Li3BN2 (space group P21/c), Si on N's site, site 4e at 0.49 0.2 0.13; r²SCAN with HSE06 band edges (remark: further charges may be stable); (+/3+) defect level above the top of the valence band 1.36 eV; (+/3+) defect level below the bottom of the conduction band 3.34 eV; (-/0) defect level above the top of the valence band 2.67 eV; (-/0) defect level below the bottom of the conduction band 2.03 eV
wurtzite aluminium nitride; r2SCAN meta-GGA (remark: signs depend on the cell's orientation); SHG tensor component d33 -3.64 pm/V; SHG tensor component d31 -0.04 pm/V
Fe2P2O7 (space group P-1); HSE06, on the structure from r²SCAN+U, of the electrons alone, at long wavelengths; optical anisotropy Δn 0.030; optical refractive index 1.730
trigonal Pd25Ge9 (space group P-3), T/K = 300; r2SCAN meta-GGA (remark: metallic, and in good metals electrons carry most of the heat; the lattice part leaves out scattering by electrons, so may be too high); phonon thermal conductivity along the a axis 0.77 W/m-K; lattice thermal conductivity along the b axis 0.77 W/m-K; lattice part of the thermal conductivity along c 0.79 W/m-K
ZrPt4Se8Te2 (space group P3m1); rVV10; elastic tensor component C33 40.72 GPa; elastic tensor component C44 21.16 GPa; Voigt-Reuss-Hill Poisson ratio ν_VRH 0.261
CaC2 (space group P42/mnm); evGW+BSE; Eb (lowest direct exciton) 0.510 eV; n(589 nm) with excitonic effects 1.827 [experiment: CaC2 (tetragonal, I4/mmm): refractive index 1.75 (at 589 nm, 298 K)]
monoclinic CsSnI2Cl (space group Cm); r²SCAN+rVV10; n-type DOS effective mass 0.49 m_0; NC (300 K) 8.7e+18 per cm³; energy of the next conduction band above the lowest one 0.00 eV; mh 0.068 m_0; hole DOS mass mdh 0.073 m_0; hole effective density of states (Nv) at 300 K 4.9e+17 per cm³
hexagonal YAgSn (space group P63mc), negative charge carriers (e⁻); HSE06 + SOC; thermopower at 900 K for a doping level of 1e+18 cm⁻³ -28 μV/K; thermopower at 900 K for a doping level of 1e+19 cm⁻³ -28 μV/K; thermopower at 900 K for a doping level of 1e+20 cm⁻³ -30 μV/K; thermopower at 900 K for a doping level of 1e+21 cm⁻³ -36 μV/K
orthorhombic Sr3Al2As4 (space group Pnnm); r²SCAN+rVV10; modulus of elasticity in shear 30.6 GPa; Young modulus 75.6 GPa; negative ratio of transverse to axial strain 0.24; density ρ 4.23 g/cm3; bulk modulus B 44.3 GPa; universal elastic anisotropy (AU) 1.1 [experiment: Sr3Al2As4 (monoclinic, C2/c): density 4.259 g/cm³ (200 K, from X-ray cell)]
monoclinic Rb4Zr6CCl18 (space group C2/m); r²SCAN + SOC; Eg (r2SCAN+SOC) 1.40 eV
Sr2Pt3ZnSi4 (space group P-4m2); r2SCAN meta-GGA; DOS at EF 0.36 per eV per atom
SrPdCuZn (space group R3m); MACE-MPA-0 (machine-learned potential); softest optical mode frequency at q = 0 (negative if unstable) 65.53 1/cm